{"formula": "tetragonal Re₂CoIr₇", "sg": "P4/nmm", "xc": "DFT-r2SCAN", "conventional cell volume (Z = 2) [Å³]": 280.4, "volume per atom [Å³]": 14.02}
{"formula": "hexagonal Pa₄TiMo", "sg": "P6/mmm", "xc": "DFT-PBEsol", "conventional cell volume (6 atoms) [Å³]": 121.3}
{"formula": "monoclinic K₂Tb₂ZrSe₆", "sg": "C2/m", "xc": "r²SCAN+rVV10", "conventional cell volume (Z = 2) [Å³]": 655.2, "volume per atom [Å³]": 29.78}
{"formula": "monoclinic Zr₂CuGa₃", "sg": "Cm", "xc": "DFT-r2SCAN", "conventional cell volume (Z = 2) [Å³]": 201.8}
{"formula": "monoclinic Hf₃ZrPd₄Ge₄", "sg": "Pm", "xc": "DFT-r2SCAN", "conventional cell volume [Å³]": 202.3, "number of atoms in the cell": 12}
{"formula": "orthorhombic Hf₂MoZn₂", "sg": "Cmmm", "xc": "DFT-r2SCAN", "conventional cell volume (10 atoms) [Å³]": 177.0}
{"formula": "tetragonal TaRuN", "sg": "P4/nmm", "xc": "DFT-PBEsol", "conventional cell volume [Å³]": 70.75, "number of atoms in the cell": 6}
{"formula": "orthorhombic As₂SiO₅", "sg": "Cmc2₁", "xc": "MACE-MPA-0 (machine-learned potential)", "remark": "doubtful: it relaxed to a cell whose proportions differ from the given one's by over 8%", "conventional cell volume [Å³]": 493.1, "number of atoms in the cell": 32}
{"formula": "tetragonal yttrium orthoniobate", "sg": "I4₁/a", "xc": "SevenNet-l3i5 (machine-learned potential)", "conventional cell volume [Å³]": 308.6, "number of formula units Z": 4, "volume per atom [Å³]": 12.86}
{"formula": "orthorhombic TaNbMoMn", "sg": "Imm2", "xc": "DFT-HSE06", "conventional cell volume [Å³]": 122.9, "number of formula units Z": 2, "volume per atom [Å³]": 15.36}
{"formula": "hexagonal Ti₂Ga", "sg": "P6₃/mmc", "xc": "MACE-MPA-0 (machine-learned potential)", "conventional cell volume (Z = 2) [Å³]": 97.51}
{"formula": "Na2ScSbSe4", "sg": "P2/m", "xc": "DFT-r2SCAN", "conventional cell volume (Z = 1) [Å³]": 195.6, "volume per atom [Å³]": 24.45}
{"formula": "monoclinic HfSnGe₄Si₂O₁₆", "sg": "Cm", "xc": "DFT-PBEsol", "conventional cell volume (Z = 2) [Å³]": 466.4}
{"formula": "hexagonal potassium bromide (KBr)", "sg": "P6₃/mmc", "xc": "DFT-r2SCAN", "conventional cell volume [Å³]": 144.7, "number of formula units Z": 2, "volume per atom [Å³]": 36.17}
{"formula": "orthorhombic CsDyCdSe₃", "sg": "Cmcm", "xc": "r²SCAN+rVV10", "conventional cell volume [Å³]": 741.8, "number of atoms in the cell": 24}
{"formula": "hexagonal PdAg₃", "sg": "P6₃/mmc", "xc": "DFT-PBEsol", "conventional cell volume [Å³]": 128.5, "number of formula units Z": 2}
{"formula": "ZrPtBe", "sg": "Pnma", "xc": "DFT-r2SCAN", "conventional cell volume (Z = 4) [Å³]": 181.3, "volume per atom [Å³]": 15.11}
{"formula": "tetragonal Ti₂RhPtCuAgAl₂", "sg": "I4̄", "xc": "PET-OMat-S (machine-learned potential)", "conventional cell volume [Å³]": 480.6, "number of formula units Z": 4, "volume per atom [Å³]": 15.02}
{"formula": "tetragonal Pb₂PdHgO₄", "sg": "P4/mmm", "xc": "SevenNet-0 (machine-learned potential)", "conventional cell volume [Å³]": 151.2, "number of atoms in the cell": 8}
{"formula": "monoclinic InGa₄P₄Sb", "sg": "Cm", "xc": "DFT-HSE06", "conventional cell volume [Å³]": 458.6, "number of atoms in the cell": 20}
{"formula": "orthorhombic Sc₂ReSi₂", "sg": "Immm", "xc": "DFT-r2SCAN", "conventional cell volume (Z = 2) [Å³]": 170.9}
{"formula": "monoclinic K₂Mn₂CrO₆", "sg": "C2", "xc": "r²SCAN+U", "conventional cell volume (22 atoms) [Å³]": 282.5, "volume per atom [Å³]": 12.84}
{"formula": "orthorhombic Nb₆GaC₄", "sg": "Cmcm", "xc": "DFT-r2SCAN", "conventional cell volume [Å³]": 571.1, "number of atoms in the cell": 44}
{"formula": "tetragonal LaGa₂Sn₂", "sg": "P4/nmm", "xc": "DFT-PBE", "conventional cell volume (10 atoms) [Å³]": 262.9}
{"formula": "trigonal CdZnTe₂", "sg": "P3m1", "xc": "bond-order (force field)", "conventional cell volume [Å³]": 245.6, "number of formula units Z": 2, "volume per atom [Å³]": 30.71}
{"formula": "cubic CuAl₇", "sg": "Fm3̄m", "xc": "DFT-PBEsol", "conventional cell volume [Å³]": 492.5, "number of atoms in the cell": 32}
{"formula": "tetragonal TiCu₂Co₂", "sg": "I4/mmm", "xc": "r²SCAN+rVV10", "conventional cell volume [Å³]": 121.2, "number of atoms in the cell": 10, "volume per atom [Å³]": 12.12}
{"formula": "monoclinic moly disulfide (MoS₂)", "sg": "Cm", "xc": "DFT (LDA)", "conventional cell volume [Å³]": 101.0, "number of formula units Z": 2, "volume per atom [Å³]": 16.84}
{"formula": "NaLiHSiB3O8", "sg": "P21/c", "xc": "optB86b-vdW", "conventional cell volume [Å³]": 594.6, "number of formula units Z": 4}
{"formula": "trigonal MgBe₇S₅Se₃", "sg": "P3m1", "xc": "DFT-r2SCAN", "conventional cell volume [Å³]": 262.6, "number of formula units Z": 1}
{"formula": "orthorhombic silver gallium disulfide (AgGaS₂)", "sg": "Pmn2₁", "xc": "DFT-HSE06", "conventional cell volume [Å³]": 176.4, "number of formula units Z": 2, "volume per atom [Å³]": 22.05}
{"formula": "orthorhombic OsPt₅", "sg": "Cmmm", "xc": "AM05", "conventional cell volume (Z = 2) [Å³]": 176.4}